DFT results

r²SCAN run on Y3Ni4 (space group Immm) finished: mean atoms-in-molecules (AIM) charge on Y = 1.57 e, mean atoms-in-molecules (AIM) charge on Ni = -1.18 e